Simulation summary

formula, space group, functional, remark, result, expt.
CrVO4-type AlPO₄, -, DFT (r2SCAN), -, density 3.26 g/cm³; energy above competing phases 85 meV/atom; cohesive energy 5.83 eV/atom, "AlPO4 (berlinite (α-quartz type), P3121): density 2.618 g/cm³ (298 K, X-ray diffraction)"
amorphous Si69Al17Ta14 oxynitride with 33% N, -, a learned potential, -, density 3.511 g/cm³; number density 75.775 atoms/nm³; mean coordination of the cations 4.169, -
PdLa₄O₈, "Cmmm, No. 65", hybrid DFT (HSE06), -, density 7.093 g/cm³; mean distance to the nearest neighbour 2.121 Å; lattice constant a 5.444 Å; lattice constant b 12.64 Å; lattice constant c 5.374 Å; mean distance from the Pd site to its 6 nearest neighbours 1.972 Å, -
SiO2, P6222, DFT (r2SCAN), -, density 2.433 g/cm³; mean distance to the nearest neighbour 1.609 Å; lattice constant a 5.062 Å; lattice constant c 5.544 Å; shortest distance from Si to another atom 1.609 Å, "density 2.53 g/cm³ (β-quartz, high-temperature phase), a = 4.997, c = 5.455 Å (β-quartz)"
PtCuS₂, "P-4m2, No. 115", r2SCAN+rVV10, -, density 7.56 g/cm³; energy above competing phases 15 meV/atom; cohesive energy 4.49 eV/atom; states at Fermi level 0.38 per eV per atom, -
Bi₃ScAs₄, "Pm, No. 6", r2SCAN+rVV10, -, density 7.68 g/cm³; energy above competing phases 47 meV/atom; cohesive energy 3.40 eV/atom; states at Fermi level 0.09 per eV per atom, -
argutite (GeO₂), -, r2SCAN+rVV10, -, density 6.26 g/cm³; energy above competing phases -526 meV/atom; cohesive energy 5.16 eV/atom, "density 6.286 g/cm³ (rutile, 293 K, X-ray), cohesive energy 4.928 eV per atom (rutile)"
Fr2KAsH2F4, I4/mmm, DFT (r2SCAN), -, density 5.272 g/cm³; mean distance to the nearest neighbour 2.330 Å; lattice constant a 6.589 Å; lattice constant c 9.258 Å; mean distance from the As site to its 6 nearest neighbours 2.030 Å, -
PdZrTe3, P21/m, r2SCAN+rVV10, -, density 7.03 g/cm³, -
a-Te₀.₇₅Sb₀.₁₆Ge₀.₀₉, -, r2SCAN+rVV10, a learned potential made the glass, density 5.709 g/cm³; Young's modulus 20.458 GPa; mean coordination 2.560; mean bond length 2.820 Å; formation energy 0.053 eV/atom, -
Rb3AgO, P63/mmc, DFT (r2SCAN), -, density 3.45 g/cm³; energy above competing phases 56 meV/atom; cohesive energy 2.19 eV/atom, -
amorphous silicon lanthanum oxynitride (Si₀.₇₂La₀.₂₈O₁.₃₀₇N₀.₃₆₉), -, a learned potential, -, density 3.741 g/cm³; number density 70.762 atoms/nm³; mean coordination of the cations 4.850, -
Ir₆V₇, "R-3m, No. 166", DFT (r2SCAN), -, density 13.3 g/cm³, -
HfIr2In, Fm-3m, DFT (r2SCAN), -, density 16.55 g/cm³; mean distance to the nearest neighbour 2.806 Å; lattice constant a 6.480 Å; mean distance from the Hf site to its 8 nearest neighbours 2.806 Å, -
InRu₃CoSc₃, "R-3m, No. 166", DFT (r2SCAN), -, density 7.86 g/cm³; energy above competing phases 53 meV/atom; cohesive energy 5.19 eV/atom; states at Fermi level 0.56 per eV per atom, -
Cu₂Te, "P-3m1, No. 164", r2SCAN+rVV10, -, density 7.54 g/cm³; energy above competing phases 30 meV/atom; cohesive energy 3.62 eV/atom; states at Fermi level 0.14 per eV per atom, "Cu2Te (hexagonal, P6/mmm): density 7.41 g/cm³ (calculated density); Cu2Te (phase not stated): cohesive energy 3.18 eV per atom (heats of formation)"
MnO(OH)·H₂O, "P1, No. 1", r2SCAN+U, -, density 3.21 g/cm³; energy above competing phases 124 meV/atom, -
Al₂Co, "Fm-3m, No. 225", DFT (r2SCAN), -, density 4.23 g/cm³; energy above competing phases 243 meV/atom; states at Fermi level 0.63 per eV per atom, -
a-As₀.₄₁Se₀.₃₁Ge₀.₂₈, -, r2SCAN+rVV10, a learned potential made the glass, density 4.67 g/cm³, -
orthorhombic ZnCu₂SiSe₄, -, DFT (r2SCAN), -, density 5.27 g/cm³; energy above competing phases 4 meV/atom; cohesive energy 3.49 eV/atom, density 5.25 g/cm³
SmNiGa, P-62m, DFT (r2SCAN), -, density 8.44 g/cm³; energy above competing phases 22 meV/atom; states at Fermi level 0.79 per eV per atom, -
SnZr₂Se₆, "P-3m1, No. 164", r2SCAN+D3(BJ), -, density 5.547 g/cm³; mean distance to the nearest neighbour 2.696 Å; lattice constant a 3.798 Å; lattice constant c 18.57 Å; mean distance from the Zr site to its 6 nearest neighbours 2.692 Å, -
Ta₂Ti₃B₆, "Cmmm, No. 65", DFT (r2SCAN), -, density 8.41 g/cm³; energy above competing phases 2 meV/atom; cohesive energy 7.07 eV/atom; states at Fermi level 0.28 per eV per atom, -
W₂FeYO₈, "P-1, No. 2", r2SCAN+U, -, density 7.37 g/cm³; energy above competing phases 32 meV/atom, -